Crystal & Space group & Case & Functional & Remark & Result & expt. \\
\hline
K3AuSn4 & Pmmn, #59 & - & r2SCAN & - & vibrational entropy S_vib at T = 50 K 88.8 J/(mol K); vibrational entropy S_vib at T = 100 K 190.4 J/(mol K); vibrational entropy S_vib at T = 200 K 316.8 J/(mol K); vibrational entropy S_vib at T = 298 K 394.4 J/(mol K); vibrational entropy S_vib at T = 600 K 532.0 J/(mol K); vibrational entropy S_vib at T = 1000 K 633.6 J/(mol K) & - \\
strontium orthoplumbate (Sr2PbO4) & Pbam, #55 & - & r2SCAN & - & constant-volume heat capacity at 50 K 30.8 J/(mol K); constant-volume heat capacity at 100 K 74.2 J/(mol K); constant-volume heat capacity at 200 K 128.1 J/(mol K); constant-volume heat capacity at 298 K 149.8 J/(mol K); constant-volume heat capacity at 600 K 167.3 J/(mol K); constant-volume heat capacity at 1000 K 172.2 J/(mol K) & - \\
beta-strontium bromide (SrBr2) & Fm-3m, #225 & - & PET-OMAD-S (machine-learned potential) & - & orientation-averaged linear thermal expansion coefficient α_L(300 K) 27.59 ppm/K; thermodynamic Grüneisen parameter γ_th at room temperature 2.034; constant-pressure heat capacity (Cp) at room temperature 77.28 J/(mol K); entropy at 298.15 K 143.13 J/(mol K) & SrBr2 (P4/n): heat capacity = 75.3 J/(mol K) (298 K), standard entropy = 135.1 J/(mol K) (298 K) \\
Sc5Mg2Rh2Cu & P4/mbm, #127 & - & r2SCAN & - & hull distance 54 meV atom⁻¹; cohesive energy 4.28 eV atom⁻¹; Fermi-level density of states 0.78 per eV per atom; band-structure Sommerfeld coefficient γ_band 18.3 mJ/(mol K²); density 4.43 g/cm3 & - \\
Co5Ge2B & I4/mcm, #140 & - & a learned potential, harmonic, on a structure that the potential relaxed and DFT didn't & - & upper-to-lower edge frequency ratio of the lowest phonon band gap (machine-learning potential, 1 if no gap) 1.15; zero-point energy from a machine-learned potential 41.9 meV atom⁻¹; vibrational entropy at 298 K from a machine-learning potential 224.0 J/(mol K) & - \\
LaYMn2Si4 & Pm & - & r2SCAN & - & hull distance 28 meV atom⁻¹; cohesive energy 4.78 eV atom⁻¹; Fermi-level density of states 0.43 per eV per atom; band-structure Sommerfeld coefficient γ_band 8.08 mJ/(mol K²); density 5.06 g/cm3 & - \\
SrCuF6 & R-3m, #166 & - & r2SCAN & - & hull distance 0.0 meV atom⁻¹; cohesive energy 3.80 eV atom⁻¹; Fermi-level density of states 0.32 per eV per atom; band-structure Sommerfeld coefficient γ_band 6.00 mJ/(mol K²); density 4.49 g/cm3 & - \\
WMo & Cmmm, #65 & - & r2SCAN & - & constant-volume heat capacity at 50 K 9.8 J/(mol K); constant-volume heat capacity at 100 K 29.4 J/(mol K); constant-volume heat capacity at 200 K 43.2 J/(mol K); constant-volume heat capacity at 298 K 46.6 J/(mol K); constant-volume heat capacity at 600 K 49.0 J/(mol K); constant-volume heat capacity at 1000 K 49.6 J/(mol K) & - \\
Li4(O2)3 & Cc & - & r2SCAN & - & hull distance 90 meV atom⁻¹; cohesive energy 3.47 eV atom⁻¹; Fermi-level density of states 0.30 per eV per atom; band-structure Sommerfeld coefficient γ_band 7.0 mJ/(mol K²); density 2.22 g/cm3 & - \\
SrPd9Ge3 & C2/m, #12 & - & r2SCAN & - & hull distance 88 meV atom⁻¹; cohesive energy 4.33 eV atom⁻¹; Fermi-level density of states 0.45 per eV per atom; band-structure Sommerfeld coefficient γ_band 13.9 mJ/(mol K²); density 9.84 g/cm3 & - \\
Hf2Rh2Al & Immm, #71 & - & r2SCAN & - & hull distance 79 meV atom⁻¹; cohesive energy 6.29 eV atom⁻¹; Fermi-level density of states 0.69 per eV per atom; band-structure Sommerfeld coefficient γ_band 8.15 mJ/(mol K²); density 11.23 g/cm3; DFT+SOC formation energy -0.849 eV atom⁻¹ & - \\
Mo2IrSi3 & P4/mmm, #123 & +1% biaxial strain in the (110) plane & PBEsol+DMFT & - & Sommerfeld coefficient γ 10.296 mJ/(mol K²) & - \\
PuRhP & P63/mmc, #194 & - & r2SCAN & - & hull distance 0.0 meV atom⁻¹; cohesive energy 5.23 eV atom⁻¹; Fermi-level density of states 0.60 per eV per atom; band-structure Sommerfeld coefficient γ_band 4.23 mJ/(mol K²); density 11.22 g/cm3; DFT+SOC formation energy -1.225 eV atom⁻¹ & - \\
Ni2CuSe6 & C2/m & -2% uniaxial strain along [010] & PBEsol+DMFT & - & Sommerfeld coefficient γ 10.719 mJ/(mol K²) & - \\
ZrTaCr4 & F-43m, #216 & - & r2SCAN & - & hull distance 122 meV atom⁻¹; cohesive energy 4.48 eV atom⁻¹; Fermi-level density of states 0.53 per eV per atom; band-structure Sommerfeld coefficient γ_band 7.50 mJ/(mol K²); density 9.31 g/cm3; DFT+SOC formation energy 0.118 eV atom⁻¹ & - \\
Ho3Au3Sb4 & I-43d & - & r2SCAN & - & constant-volume heat capacity at 50 K 132 J/(mol K); constant-volume heat capacity at 100 K 206 J/(mol K); constant-volume heat capacity at 200 K 237 J/(mol K); constant-volume heat capacity at 298 K 244 J/(mol K); constant-volume heat capacity at 600 K 248 J/(mol K); constant-volume heat capacity at 1000 K 249 J/(mol K) & - \\
bismuth telluroiodide (BiTeI) & P3m1, #156 & - & r2SCAN+rVV10 & - & vibrational entropy S_vib at T = 50 K 36.9 J/(mol K); vibrational entropy S_vib at T = 100 K 77.4 J/(mol K); vibrational entropy S_vib at T = 200 K 126.0 J/(mol K); vibrational entropy S_vib at T = 298 K 155.1 J/(mol K); vibrational entropy S_vib at T = 600 K 207.0 J/(mol K); vibrational entropy S_vib at T = 1000 K 245.1 J/(mol K) & - \\
half-Heusler TiCoAs & - & - & r2SCAN & - & constant-volume heat capacity at 50 K 7.8 J/(mol K); constant-volume heat capacity at 100 K 32.4 J/(mol K); constant-volume heat capacity at 200 K 58.8 J/(mol K); constant-volume heat capacity at 298 K 66.9 J/(mol K); constant-volume heat capacity at 600 K 72.6 J/(mol K); constant-volume heat capacity at 1000 K 74.1 J/(mol K) & - \\
Zr4Fe7Si6 & Im-3m & - & r2SCAN & - & hull distance 80 meV atom⁻¹; cohesive energy 5.41 eV atom⁻¹; Fermi-level density of states 0.42 per eV per atom; band-structure Sommerfeld coefficient γ_band 16.8 mJ/(mol K²); density 6.36 g/cm3 & - \\
Pt4Rh6LiAu & I4/mmm, #139 & - & PBEsol+DMFT & - & Sommerfeld coefficient γ 49.43 mJ/(mol K²) & - \\
Gd12Co6Pb & Im-3 & - & PBEsol+DMFT at 600 K with a fixed double counting & - & magnetic-ion PDOS normalized to the total DOS at the poorer DMFT gap edge (0 when the gap is absent or determined by a wide band) 0.00 %; electronic heat capacity coefficient by DMFT 19.9 mJ/(mol K²) & - \\
AuIn3Te5 & R3, #146 & element: Au & r2SCAN+rVV10, harmonic, at constant volume & - & molar heat capacity at constant volume at 298 K (harmonic, r²SCAN) 218.7 J/(mol K) & - \\
MgFe2AsO4 & C2/c & - & r2SCAN+U & - & hull distance 409 meV atom⁻¹; Fermi-level density of states 0.017 per eV per atom; band-structure Sommerfeld coefficient γ_band 0.32 mJ/(mol K²); density 5.08 g/cm3 & - \\
PdTiF6 & R-3, #148 & - & r2SCAN & - & vibrational entropy S_vib at T = 50 K 16.8 J/(mol K); vibrational entropy S_vib at T = 100 K 56.8 J/(mol K); vibrational entropy S_vib at T = 200 K 134.4 J/(mol K); vibrational entropy S_vib at T = 298 K 196.0 J/(mol K); vibrational entropy S_vib at T = 600 K 321.6 J/(mol K); vibrational entropy S_vib at T = 1000 K 420.0 J/(mol K) & - \\
TaNbSn & I4mm, #107 & - & r2SCAN & - & hull distance 34 meV atom⁻¹; cohesive energy 6.00 eV atom⁻¹; Fermi-level density of states 0.39 per eV per atom; band-structure Sommerfeld coefficient γ_band 2.73 mJ/(mol K²); density 11.41 g/cm3; DFT+SOC formation energy -0.117 eV atom⁻¹ & - \\
Y2IrAgC & P4/mmm, #123 & - & r2SCAN & - & hull distance 0.0 meV atom⁻¹; cohesive energy 5.79 eV atom⁻¹; Fermi-level density of states 0.29 per eV per atom; band-structure Sommerfeld coefficient γ_band 3.45 mJ/(mol K²); density 8.40 g/cm3; DFT+SOC formation energy -0.616 eV atom⁻¹ & - \\
57Bi2O3·29.9Al2O3·13.1GeO2 glass & - & - & r2SCAN+rVV10 & a learned potential made the glass & phonon entropy S_ph (T = 300 K) 2.89 k_B per atom; zero point energy E_ZP 64.0 meV atom⁻¹ & - \\
Pd2Au3Zn & P-1 & - & r2SCAN & - & hull distance 55 meV atom⁻¹; cohesive energy 3.54 eV atom⁻¹; Fermi-level density of states 0.33 per eV per atom; band-structure Sommerfeld coefficient γ_band 4.62 mJ/(mol K²); density 15.02 g/cm3; DFT+SOC formation energy -0.222 eV atom⁻¹ & - \\
tantalum hemicarbide (Ta2C) & Pnma, #62 & - & r2SCAN & - & constant-volume heat capacity at 50 K 12.9 J/(mol K); constant-volume heat capacity at 100 K 33.3 J/(mol K); constant-volume heat capacity at 200 K 49.8 J/(mol K); constant-volume heat capacity at 298 K 59.1 J/(mol K); constant-volume heat capacity at 600 K 69.6 J/(mol K); constant-volume heat capacity at 1000 K 72.9 J/(mol K) & Ta2C (hexagonal, P-3m1): heat capacity = 60.9 J/(mol K) (298 K) \\
AgGe13Si17P & Pm, #6 & - & r2SCAN & - & hull distance 62 meV atom⁻¹; cohesive energy 4.20 eV atom⁻¹; Fermi-level density of states 0.13 per eV per atom; band-structure Sommerfeld coefficient γ_band 10.2 mJ/(mol K²); density 3.82 g/cm3 & - \\
PbSnTe2 & R3m, #160 & - & r2SCAN+rVV10 & - & constant-volume heat capacity at 50 K 66.4 J/(mol K); constant-volume heat capacity at 100 K 88.8 J/(mol K); constant-volume heat capacity at 200 K 96.8 J/(mol K); constant-volume heat capacity at 298 K 98.4 J/(mol K); constant-volume heat capacity at 600 K 99.6 J/(mol K); constant-volume heat capacity at 1000 K 99.6 J/(mol K) & - \\
Sr2Ag4Ga3Sn & P-4m2, #115 & - & r2SCAN & - & hull distance 68 meV atom⁻¹; cohesive energy 3.00 eV atom⁻¹; Fermi-level density of states 0.41 per eV per atom; band-structure Sommerfeld coefficient γ_band 9.8 mJ/(mol K²); density 6.84 g/cm3; DFT+SOC formation energy -0.320 eV atom⁻¹ & - \\